Ni<sub>4</sub>FeO<sub>5</sub> (space group No. 87) | r2SCAN+U | η<sub>OER</sub>: 0.86 V | free energy change from *OH to *O: 2.09 eV | OH* binding free energy ΔG_OH: 0.39 eV